First-principles data

compound; symmetry; functional; highest magnetic moment on any atom [μB]; μ_0M [T]; abs((N_↑ − N_↓)/(N_↑ + N_↓)) at E_F [%]; magnetic energy difference ΔE = E_other − E_FM (lowest-energy other order) [meV per magnetic atom]
V2N3; Pnma; DFT-r2SCAN; 0.34; 0.20; 48; 5